According to r²SCAN, BaPdCm2O5 (P4/mbm) has a unit cell volume of 265.5 Å³, a number of atoms in the cell of 18 and a volume per atom of 14.75 Å³.
According to PET-OMAD-S (machine-learned potential), SrAl2Te4 (P4/nbm) has a unit cell volume of 446.4 Å³ and a number of formula units Z of 2.
According to r²SCAN, YbCuBi (P63/mmc) has a unit cell volume of 142.7 Å³ and a number of atoms in the cell of 6.
At the GGA-PBEsol level, CsZnSb (P63/mmc) shows a unit cell volume (6 atoms) of 211.3 Å³ and a volume per atom of 35.21 Å³.
At the HSE level, Cu4AlGaS6 (Cm) shows a unit cell volume of 443.2 Å³ and a number of atoms in the cell of 24.
According to r²SCAN+rVV10, YSbSe4 (P21/m) has a unit cell volume of 315.7 Å³ and a number of formula units Z of 2.
According to SevenNet-0 (machine-learned potential), the Fe-Mo compound FeMo3 (Fm-3m) has a unit cell volume of 240.3 Å³ and a number of formula units Z of 4.
According to mBEEF, CoGe (R-3m) has a unit cell volume (hexagonal axes, 6 atoms) of 71.39 Å³ and a volume per atom of 11.90 Å³.
At the PET-OMat-S (machine-learned potential) level, the Ni-Au compound Ni5Au (P4/mmm) shows a unit cell volume of 72.17 Å³ and a number of atoms in the cell of 6.
At the PBE+D3(BJ) level, W4S3Se5 (Cm) shows a unit cell volume (24 atoms) of 453.8 Å³ and a volume per atom of 18.91 Å³.
At the r²SCAN level, BaCaCdSb2 (barium calcium cadmium antimonide) (Cmc21) shows a unit cell volume (Z = 4) of 669.3 Å³ and a volume per atom of 33.47 Å³.
At the r²SCAN level, InGaTe3 (indium gallium telluride) (Cc) shows a unit cell volume (Z = 4) of 693.2 Å³.